First-principles data

Calculations on K₄Nb₂S₁₁ (Pca2₁) (based on the r²SCAN-rVV10 crystal structure) with r²SCAN+rVV10 with independent particles and HSE06's gap, where absorption reaches 1 per μm yield a calculated optical gap of 2.39 eV.
Calculations on GaAl₃N₂Sb₂ (P3m1) with r2SCAN yield a lowest optical phonon at the zone centre (negative if imaginary) of -36.32 cm⁻¹.
With r2SCAN, we obtain for Rb₂TeO₃ (P321) a lowest optical phonon at the zone centre (negative if imaginary) of 60.62 cm⁻¹, a mean electronic relative permittivity of 2.692, a long-wavelength refractive index (mean over directions) of 1.641 and a birefringence (extraordinary less ordinary index) of -0.043.
With HSE06, we obtain for BaCrPO₆ (P312) (remark: doubtful: it includes the strain energy of another functional's geometry) an energy of formation of -2.19 eV/atom.
Calculations on Sb₅Se₆₁S₃₄ glass with r²SCAN+rVV10 (remark: a learned potential made the glass) yield a mean Born charge (S) of -0.31 e, a mean Born charge (Sb) of 2.55 e and a mean Born charge (Se) of -0.03 e.
Calculations on ordered In₀.₇₅Al₀.₂₅P (P-43m) with r2SCAN yield a shear modulus of 38 GPa and a Young's modulus of 97 GPa.
With PET-OMAD-S+D3(BJ) (machine-learned potential), we obtain for montroydite (HgO) (Pnma) (strained +3.38% in shear between [100] and [001]) a lowest optical phonon at the zone centre (negative if imaginary) of 38.13 cm⁻¹.
With r²SCAN+rVV10, we obtain for AgZnVO₄ (I-4) a mean electron mass of 1.48 m_e.
Calculations on Zr12PdIn3 (P4/mmm) with PET-OMat-S (machine-learned potential) yield an elastic constant C44 of 31.49 GPa and a Poisson's ratio (Hill average) of 0.347.
With r2SCAN, we obtain for V₅Ir (Cmmm) a volume of 13.2 Å³/atom.
Calculations on BaGeAs2 (C2/c) with HSE06+D3 yield a calculated band gap of 1.09 eV.
Calculations on Mg2InSbN4 (Pmn21) with r2SCAN yield a lattice thermal conductivity in its best direction at 300 K by the Boltzmann equation in r2SCAN of 61.09 W/(m K).
Calculations on Ti₅ZnGa₂ (I4/mmm) with PBEsol (remark: without LO-TO splitting) yield a top optical phonon of 303 cm-1.
Calculations on Cr2MnZn (P4mm) with r2SCAN yield a plasma frequency of 3.13 eV, a rms Fermi velocity of 2.95 ×10⁵ m/s, a resistivity times mean free path of 19.2 ×10⁻¹⁶ Ω m², a lowest plasma frequency of 0.31 eV, a highest plasma frequency of 3.83 eV and a resistivity times mean free path along best axis of 13.0 ×10⁻¹⁶ Ω m².
Calculations on Mg₂RhZn₃ (R-3m) with r2SCAN yield a shear modulus of 55.1 GPa, a Young's modulus of 140 GPa, a Poisson ratio of 0.27, a density of 6.15 g/cm³, a hydrostatic bulk modulus of 101 GPa and a universal anisotropy index of 0.29.
Calculations on galena (PbS) (Fm-3m) with HSE06 with spin–orbit coupling yield a undoped Seebeck coefficient (300 K) of 13 μV/K, a undoped Seebeck coefficient (600 K) of 7 μV/K and a undoped Seebeck coefficient (900 K) of 4 μV/K.
With HSE06, we obtain for La₅TiSe₄ (I4/m) a volume of 29.5 Å³/atom.
Calculations on BaBiAsO₆ (P312) with r2SCAN yield a mean phonon frequency (Ba) of 93 cm-1, a mean phonon frequency (Bi) of 156 cm-1, a mean phonon frequency (As) of 291 cm-1 and a mean phonon frequency (O) of 439 cm-1.
With r2SCAN, we obtain for Ti on Zr's site next to interstitial F in monoclinic ZrO2 (P21/c) (remark: Ti_Zr–F_i can rearrange into a lower defect; F_i can rearrange into a lower defect) a binding energy (positive if they attract) (Ti_Zr(0) + F_i(-1) → Ti_Zr–F_i(-1)) of 0.18 eV and a binding energy (positive if they attract) (Ti_Zr(-1) + F_i(-1) → Ti_Zr–F_i(-2)) of 0.05 eV.
Calculations on Fe(Y) in Y₂SiO₅ (P2₁/c) (on the 4e position, fractional coordinates 0.03, 0.13, 0.23) with r²SCAN with HSE06 band edges yield a zero phonon line (hole capture at charge -1) of 3.41 eV, a relaxation energy (hole capture at charge -1) of 1.08 eV, a mean phonon energy (hole capture at charge -1) of 60 meV, a lower bound on the Huang Rhys factor (hole capture at charge -1) of 18.0, a classical barrier to nonradiative capture (hole capture at charge -1) of 1.25 eV and an emission peak if radiative (hole capture at charge -1) of 2.33 eV.
With r²SCAN and HSE06, we obtain for Y₂CuO₄ (I4/mmm) a strongest infrared line of 294 cm-1, a strongest infrared line's intensity of 1504 km/mol, a total infrared intensity of 5474 km/mol and a highest polar longitudinal frequency of 701 cm-1.
With PET-MAD-S 1.6 (machine-learned potential), we obtain for baddeleyite-type TiO₂ (P2₁/c) ((001) plane strained biaxially by -1.5%) a lowest optical phonon at the zone centre (negative if imaginary) of 127.2 cm⁻¹.
With r2SCAN, we obtain for AgAl₃As₂Se₂ (P-4m2) an elastic constant (C11) of 118 GPa, an elastic constant (C12) of 28.4 GPa, an elastic constant (C13) of 51.8 GPa, an elastic constant (C33) of 95.3 GPa, an elastic constant (C44) of 28.2 GPa and an elastic constant (C66) of 19.0 GPa.
Calculations on Niᵢ in molybdenite (MoS₂) (P6₃/mmc) with r²SCAN+rVV10 with HSE06 band edges (remark: further charges may be stable) yield a unpaired electrons (charge +1) of 1 and a unpaired electrons (charge 0) of 0.00.
With r2SCAN, we obtain for Pt₂NiGe (I4/mcm) an energy of formation of -0.28 eV/atom.
Calculations on LaB6 (Pm-3m) with r2SCAN yield a states at the Fermi level per eV per atom of its element (La 5d) of 0.25, a states at the Fermi level per eV per atom of its element (La 4f) of 0.15 and a states at the Fermi level per eV per atom of its element (B 2p) of 0.060.
With r2SCAN, we obtain for MgPdIn₅ (P4/mmm) a nearest neighbours (Pd–In) of 2.80 Å, a nearest neighbours (In–In) of 3.13 Å and a nearest neighbours (Mg–In) of 3.19 Å.
With r²SCAN+rVV10, we obtain for Zn₂(O₂)F₄ (C2/m) a vibrational free energy (50 K) of 51 meV/atom, a vibrational free energy (100 K) of 47 meV/atom, a vibrational free energy (200 K) of 30 meV/atom, a vibrational free energy (298 K) of 4 meV/atom, a vibrational free energy (600 K) of -116 meV/atom and a vibrational free energy (1000 K) of -331 meV/atom.
With r2SCAN, we obtain for V₃Ge (P4/mmm) a density of 6.97 g/cm³.
Calculations on Mg₂C (Fm-3m) ((001) plane strained biaxially by -1.5%) with HSE06 yield a density of 2.618 g/cm³, a mean distance to the nearest neighbour of 2.320 Å, a shortest distance from C to its first shell of neighbours of 2.320 Å, a longest distance from C to its first shell of neighbours of 2.320 Å and a strain normal to the (001) plane of 0.022 %. Experimentally, unstrained Mg2C (cubic, Fm-3m) has a density of 2.503 g/cm³.
With r²SCAN+rVV10, we obtain for orthorhombic Y₄C₅ (010) grown on cubic Mg₂Sn (110) (remark: this method failed a lab check: work of separation) a work of separation of 1.63 J/m².
With r2SCAN, we obtain for La₂GaAl₂ (C2/m) a unscreened plasma energy of free electrons of 2.38 eV, a least unscreened plasma energy over polarisations of 2.17 eV, a lowest plasmon of 12.42 eV, a sunlight absorbed by an opaque piece of 46 %, a daylight through a 10 nm film of 24 % and a width of hyperbolic range of 0.00 eV.